Simulation summary

Compound	Symmetry	System	Theory	Remark	Result
Hg2GeSiP4	No. 82	-	r²SCAN	-	lattice thermal conductivity along the a axis at 300 K from the Boltzmann transport equation with r2SCAN 2.63 W/m·K; b-axis lattice thermal conductivity at 300 K from the Boltzmann transport equation with r2SCAN 2.63 W/m·K; lattice thermal conductivity along the c axis at 300 K (BTE, r2SCAN) 2.31 W/m·K; Λ at κ_cum/κ_L = 0.5 (r2SCAN phonon BTE, 300 K) 80.3 nm; directionally averaged lattice thermal conductivity κ_l at 300 K for a monoisotopic composition (Peierls–Boltzmann equation, r2SCAN) 2.58 W/m·K; proportion of heat-carrying phonon scattering due to four-phonon interactions in an r2SCAN BTE calculation at 300 K 25.8 %
manganese platinum antimonide (MnPtSb6)	No. 12	-	r2SCAN+DMFT at 600 K with a fixed double counting	-	relative change in ρ at one-tenth of the assumed scattering rate 15 %; DMFT electronic thermal conductivity κ_e at 600 K 3.7 W/m·K
Hg2InSe	C2/m	-	r2SCAN+rVV10	-	DOS-weighted average of E − E_F over occupied Se 4p states -3.32 eV
sodium chromium neptunium oxide (Na2CrNpO6)	No. 14	-	r2SCAN+U	-	nearest-neighbour Cr–O distance 1.97 Å; nearest-neighbour Np–O distance 2.02 Å; nearest-neighbour Na–O distance 2.37 Å
titanium niobium carbide (TiNbC)	No. 156	-	r²SCAN	-	unsigned quadrupole coupling constant (QCC) of Nb 16.7 MHz; highest Nb NQR frequency 2.78 MHz; electric field gradient (EFG) V_zz at carbon nuclei 0.06 ×10²¹ V/m²; asymmetry parameter η of the C EFG tensor 0.00
Sm(OH)2F	P21/m	-	r2SCAN shifted to the HSE06 gap	-	RI at 589 nm (25° from the c axis) 1.68; real part of the refractive index at 589 nm with the electric field 56° off the a axis 1.69; refractive index for 589 nm light polarised parallel to the b-axis 1.69
HfTe2	P63mc	at 1.5 GPa	r2SCAN+D3(BJ)	-	lowest ω_opt(Γ) (< 0 if imaginary) 20.61 cm⁻¹
Sn2InPt2PdCe3	No. 38	Mössbauer hyperfine parameters of 119Sn	r²SCAN	-	chemical isomer shift of tin relative to SnO2 or CaSnO3 1.81 mm/s; quadrupole splitting ΔE_Q of Sn -0.94 mm/s; electric field gradient (EFG) V_zz at tin nuclei 10.5 ×10²¹ V/m²; asymmetry parameter η of the Sn EFG tensor 0.67
TaIr8	I4/mmm	-	MS-PBEl	-	density of electronic states g(E) within roughly 0.2 eV on either side of the Fermi level 0.895 states/eV per atom
amorphous 25In2O3–46.2ZnO–28.7ZrO2 (mol%)	-	-	r2SCAN with HSE06's shift	a learned potential made the glass	refractive index n at λ = 633 nm 2.094
lithium americium phosphide (Li3AmP2)	No. 164	-	r²SCAN	-	electric field gradient (EFG) V_zz at phosphorus nuclei 1.03 ×10²¹ V/m²; asymmetry parameter η of the P EFG tensor 0.00
titanium iron cobalt antimonide (Ti2FeCoSb2)	No. 160	-	GGA-PBEsol	-	polycrystalline shear wave velocity 2.821 km/s; Θ_D (elastic) 368.6 K
C7H7Cl2CuN7	No. 2	-	r2SCAN+rVV10	-	formation energy relative to the convex hull 389 meV/atom; cohesive energy of the solid 4.55 eV per atom; D_calc 1.91 g/cm³
Ag9Ge2O11N	No. 1	-	r²SCAN	-	electron mass 18° off the [1−10] direction 0.37 m0; conduction-band effective mass at 19° from the normal to the (001) plane 0.53 m0; electron mass 11° off the [110] direction 0.88 m0
cesium magnesium plutonium selenide (Cs2MgPu2Se6)	No. 12	-	r2SCAN+rVV10	-	300 K effective density of valence-band states N_V 9.1e+19 cm^-3; energy separation to the next valence band of the same spin 0.19 eV; absolute energy difference between the majority- and minority-spin VBMs 0.49 eV
Ba(OH)I·4H2O	No. 2	-	r2SCAN+rVV10	-	electric field gradient (EFG) V_zz at barium nuclei 8.75 ×10²¹ V/m²; asymmetry parameter η of the Ba EFG tensor 0.29; unsigned quadrupole coupling constant (QCC) of Ba 49.9 MHz; highest Ba NQR frequency 25.3 MHz; electric field gradient (EFG) V_zz at iodine nuclei 4.88 ×10²¹ V/m²; asymmetry parameter η of the I EFG tensor 0.72
Pr5Si2O8(SeO3)3F	P-1	-	r²SCAN	-	electron density-of-states effective mass 6.6 m0; effective DOS N_c (T = 300 K) 4.2e+20 cm^-3; gap to the next-higher conduction band 0.03 eV; valence-band hole effective mass 6.2 m0; valence-band density-of-states effective mass 6.4 m0; 300 K effective density of valence-band states N_V 4.1e+20 cm^-3
Au2Cs6Br3Cl	No. 12	-	r2SCAN+rVV10	-	formation energy relative to the convex hull 67 meV/atom; cohesive energy of the solid 2.96 eV per atom; D_calc 4.45 g/cm³; ΔH_f (incl. SOC) -1.438 eV per atom
yttrium actinium plutonium oxide (YAcPuO6)	No. 163	-	r2SCAN+U	-	formation energy relative to the convex hull 105 meV/atom; D_calc 7.29 g/cm³
CaAg2Ge2	I4/mmm	(110) surface	GGA-PBEsol	-	surface energy γ 0.99 J/m²
Li2CuSbS4	Pc	+2% biaxial strain in the (001) plane, other dimensions held	HSE	-	calculated lowest direct band-gap energy E_dir 2.056 eV; median of the optical transition energies 6.541 eV
barium strontium aluminum oxide (BaSrAl4O8)	No. 4	-	derived from diffusion Monte Carlo on cohesion (with LDA's fixed nodes) and from the RPA on formation and cohesion (on r2SCAN's orbitals)	-	cohesive-energy deficit in the random-phase approximation (RPA) 0.27 eV per atom
calcium zinc oxide (Ca2ZnO3)	No. 71	hole-type charge carriers	r2SCAN + spin-orbit coupling	-	Seebeck coefficient at 600 K and a carrier concentration of 1e+18 cm⁻³ 844 uV/K; Seebeck coefficient at 600 K and a carrier concentration of 1e+19 cm⁻³ 646 uV/K; Seebeck coefficient at 600 K and a carrier concentration of 1e+20 cm⁻³ 447 uV/K; Seebeck coefficient at 600 K and a carrier concentration of 1e+21 cm⁻³ 250 uV/K
Mn8Co2C	Pmmm	-	r²SCAN	-	N(E_F) 0.65 per eV per atom